[r²SCAN+U] CuNiAlF6 (P-31c): cell volume (18 atoms) = 205.0 Å³
[GGA-PBEsol] InLa3Mg2 (No. 123): unit cell volume (6 atoms) = 178.5 Å³
[GGA-PBEsol] layered RhLiO2 (No. 166): conventional cell volume (hexagonal axes) = 111.7 Å³, number of atoms in the cell = 12
[r²SCANh] La2Ca3SrAs2O12 (No. 1): unit cell volume = 253.2 Å³, number of atoms in the cell = 20
[DFT-LDA] MgGa2SeS2Te (P1): unit cell volume (Z = 1) = 170.0 Å³, volume per atom = 24.28 Å³
[DFT-LDA] HSbTe2 (No. 12): cell volume V = 408.8 Å³, number of formula units Z = 4
[HSE] VCs2F4 (No. 139) (remark: not the ground state): cell volume (Z = 2) = 274.1 Å³, volume per atom = 19.58 Å³
[MACE-MPA-0 (machine-learned potential)] Ba2BiNbO6 (I4/m): cell volume V (20 atoms) = 328.4 Å³
[r²SCAN] CrZrGe (No. 139) (remark: not the ground state; doubtful): unit-cell volume = 194.9 Å³, number of atoms in the cell = 12, volume per atom = 16.24 Å³
[r²SCAN+rVV10] Hg2Br3I (No. 8): unit cell volume = 405.3 Å³, number of atoms in the cell = 12, volume per atom = 33.77 Å³
[r²SCAN] Cd2Tl2Te3 (No. 194): cell volume = 519.1 Å³, number of formula units Z = 2
[PET-OMAD-S+D3(BJ) (machine-learned potential)] TaLiS3 (No. 161): unit cell volume (hexagonal axes) = 534.7 Å³, number of atoms in the cell = 30
[r²SCAN] RuCu5O4 (No. 123): cell volume (Z = 1) = 119.4 Å³, volume per atom = 11.94 Å³
[MACE-MPA-0 (machine-learned potential)] AlGaIn2N4 (No. 6): unit cell volume (8 atoms) = 107.8 Å³
[r²SCAN] Sn4SiGe5 (R3m): conventional cell volume (hexagonal axes) = 819.0 Å³, number of formula units Z = 3
[r²SCAN+rVV10] RbS (No. 64): volume of the unit cell (16 atoms) = 566.7 Å³
[PET-OMAD-S (machine-learned potential)] AuSrAs (No. 194): volume of the conventional unit cell = 144.5 Å³, number of formula units Z = 2
[HISS] SnTa (No. 139): unit-cell volume (Z = 4) = 176.7 Å³, volume per atom = 22.09 Å³
[r²SCAN+rVV10] BiSrCsBr6 (No. 149): volume of the conventional unit cell = 381.8 Å³, number of atoms in the cell = 9, volume per atom = 42.42 Å³
[r²SCAN+D4] NbZrTe4 (No. 10): unit cell volume = 174.7 Å³, number of atoms in the cell = 6
[r²SCAN] MgBe2ZnS4 (P-42m): cell volume = 140.7 Å³, number of formula units Z = 1
[GGA-PBEsol] HgCdS2 (No. 156): unit cell volume = 200.3 Å³, number of atoms in the cell = 8, volume per atom = 25.03 Å³
[MACE-MPA-0 (a learned potential that was trained on PBE), at its own relaxed structure and not DFT's] L12 Rh3Th: unit cell volume (Z = 1) = 70.92 Å³, volume per atom = 17.73 Å³
[PET-OMat-S (machine-learned potential)] gray arsenic (No. 166): unit cell volume (hexagonal axes) = 135.4 Å³, number of atoms in the cell = 6